First-principles data

## RhO(PO<sub>4</sub>) [C2/c]
r2SCAN results
nearest neighbours (P–O): 1.54 Å
nearest neighbours (Rh–O): 1.85 Å

## La<sub>3</sub>RuAl<sub>3</sub>Si<sub>2</sub> [P-62m]
r2SCAN results
nearest neighbours (Ru–Al): 2.74 Å
nearest neighbours (Al–Si): 2.88 Å
nearest neighbours (La–Ru): 2.94 Å

## K<sub>2</sub>TlAgF<sub>6</sub> [P2<sub>1</sub>/c]
r2SCAN results
nearest neighbours (Tl–F): 2.18 Å
nearest neighbours (Ag–F): 2.39 Å
nearest neighbours (K–F): 2.64 Å

## La16Co5Ir3 [Cm]
r2SCAN results
nearest neighbours (La–Co): 2.59 Å
nearest neighbours (La–Ir): 2.84 Å